{"compound": "Al4NAs3", "space_group": "No. 38", "method": "SevenNet-l3i5 (machine-learned potential)", "unit cell volume (Z = 2) [Å³]": 312.5}
{"compound": "Ti3InN3", "space_group": "No. 129", "method": "r2SCAN+rVV10", "unit cell volume (Z = 2) [Å³]": 168.8}
{"compound": "Eu4Bi2O", "space_group": "I4/mmm", "method": "r2SCAN+rVV10", "volume of the unit cell [Å³]": 405.2, "number of atoms in the cell": 14}
{"compound": "AuNa2KSe2", "space_group": "No. 58", "method": "DFT (r2SCAN)", "volume of the conventional unit cell [Å³]": 322.2, "number of formula units Z": 2}
{"compound": "BTe", "space_group": "No. 42", "method": "r2SCAN+rVV10", "cell volume V [Å³]": 339.6, "number of atoms in the cell": 16}
{"compound": "PtNiO3", "space_group": "No. 65", "method": "r2SCAN+U", "cell volume V [Å³]": 210.8, "number of atoms in the cell": 20}
{"compound": "PrKO2", "space_group": "No. 166", "method": "DFT (r2SCAN)", "unit cell volume (hexagonal axes, 12 atoms) [Å³]": 217.3}
{"compound": "BiLu5Te4", "space_group": "No. 71", "method": "DFT (r2SCAN)", "cell volume [Å³]": 555.4, "number of formula units Z": 2, "volume per atom [Å³]": 27.77}